Calculated properties

compound, space group, method, refractive index at 589 nm in a direction 10° from the a axis, principal refractive index at 589 nm (axis inclined 33° to c), "n (E ∥ b, λ = 589 nm)"
NaAlH2, "Pm, no. 6", r2SCAN shifted to the HSE06 gap, 2.18, 2.23, 6.26